DFT results

## Ag2Ga6Al [R3, no. 146]
r²SCAN results
field gradient Vzz (Al): -0.66 ×10²¹ V/m²
field gradient's asymmetry (Al): 0.00
quadrupole coupling size (Al): 2.35 MHz
highest NQR line (Al): 0.705 MHz

## LiYTi2O6 [R3]
DD-RSH-CAM results
calculated band gap: 5.9 eV

## Ga4GeS7 [Pc, no. 7]
r²SCAN results
remark: signs depend on the cell's orientation
piezoelectric stress coefficient (e11): 0.04 C/m²
piezoelectric stress coefficient (e12): 0.04 C/m²
piezoelectric stress coefficient (e13): 0.04 C/m²
piezoelectric stress coefficient (e15): 0.09 C/m²
piezoelectric stress coefficient (e24): -0.02 C/m²
piezoelectric stress coefficient (e26): 0.01 C/m²

## GdRhSi [Pnma]
r²SCAN results
shear modulus: 54.1 GPa
Young's modulus: 141 GPa
Poisson ratio: 0.31
density: 8.75 g/cm³
hydrostatic bulk modulus: 117 GPa
universal anisotropy index: 1.8

## Fe2CoAl [Immm, no. 71]
r²SCAN results
largest atomic moment: 2.70 μB
magnetisation: 1.58 T
size of the spin polarisation at Fermi level: 39 %
lead of parallel spins over the best other order: 96 meV per magnetic atom

## Rb8Ni3O8 [C2/m, no. 12]
r2SCAN+U results
electron density of states mass: 23 m_e
effective density of conduction states at 300 K: 2.9e+21 per cm³
distance to the next conduction band of its spin: 0.01 eV
hole mass: 21 m_e
hole density of states mass: 13 m_e
effective density of valence states at 300 K: 1.2e+21 per cm³

## Cs2CuAl3F12 [R-3m]
r²SCAN results
electron density of states mass: 0.54 m_e
effective density of conduction states at 300 K: 9.9e+18 per cm³
distance to the next conduction band: 2.23 eV
distance to the next valence band: 0.00 eV

## MgCd5S2Te4 [P3m1, no. 156]
PET-OMat-S (machine-learned potential) results
remark: without LO-TO splitting
highest zone-center phonon: 345 cm⁻¹

## Ce(001) bonded to TiC(001)
r2SCAN+rVV10 results
work of separation: 2.45 J/m²
work of adhesion (at most twice the metal's surface energy): 2.45 J/m²
contact angle: 48 degrees
spacing: 2.23 Å

## BaZnMo2O8(10-12) surface [P-3m1, no. 164], terminated by a half-occupied layer of O over a half-occupied layer of O and MoO2
r²SCAN results
outer atoms move out from slab middle (O): -0.34 Å

## Ti2VRu3 [P4/mmm]
r²SCAN results
mean Bader basin volume (Ti): 9.0 Å³
mean Bader basin volume (V): 9.7 Å³
mean Bader basin volume (Ru): 18.9 Å³

## Nb2PtSe2S4 [C2/m]
r2SCAN+rVV10 results
bulk modulus: 45 GPa

## BaCu9Sn4 [I4/mcm, no. 140]
r²SCAN results
mean energy of a set of vacancies: 0.77 eV

## KNaMg2Si4O10F2 [C2/m]
r²SCAN results
energy above hull: 0.0 meV/atom
cohesive energy: 5.79 eV/atom
density: 2.90 g/cm³

## Sc2CoAl8 [P4/mmm, no. 123]
r²SCAN results
mean interband ε2 from 800 to 2500 nm: 27

## Pt2InGe [Pmmn]
r²SCAN results
formation energy: -0.6 eV per atom